{"compound": "Fe8RhS8", "space_group": "#69", "method": "r2SCAN", "bulk-to-shear modulus ratio": 2.21, "longitudinal sound velocity [km/s]": 5.18, "v_t [km/s]": 2.75, "average sound velocity [km/s]": 3.07, "T_Debye [K]": 359, "minimal lattice thermal conductivity (k_min) [W/m·K]": 0.92}
{"compound": "Y3RuN", "space_group": "Cmcm", "method": "r2SCAN", "remark": "metallic, and in good metals electrons carry most of the heat", "bulk-to-shear modulus ratio": 2.47, "longitudinal sound velocity [km/s]": 4.98, "v_t [km/s]": 2.55, "average sound velocity [km/s]": 2.86, "T_Debye [K]": 313, "minimal lattice thermal conductivity (k_min) [W/m·K]": 0.76}
{"compound": "TiNi2Si2", "space_group": "I4/mmm", "method": "r2SCAN", "remark": "metallic, and in good metals electrons carry most of the heat", "bulk-to-shear modulus ratio": 2.56, "longitudinal sound velocity [km/s]": 6.85, "v_t [km/s]": 3.47, "average sound velocity [km/s]": 3.89, "T_Debye [K]": 497, "minimal lattice thermal conductivity (k_min) [W/m·K]": 1.4}
{"compound": "CaY5Te6", "space_group": "#12", "method": "r2SCAN+rVV10", "remark": "metallic, and in good metals electrons carry most of the heat", "bulk-to-shear modulus ratio": 2.23, "longitudinal sound velocity [km/s]": 4.15, "v_t [km/s]": 2.19, "average sound velocity [km/s]": 2.45, "T_Debye [K]": 237, "minimal lattice thermal conductivity (k_min) [W/m·K]": 0.50}